DFT-r2SCAN gives tetragonal RhBaSi3 (space group I4mm, No. 107) a heat of formation of -0.54 eV atom⁻¹. DFT-r2SCAN gives tetragonal Cu3Ni (space group P4/mmm, No. 123) a heat of formation of 0.03 eV atom⁻¹.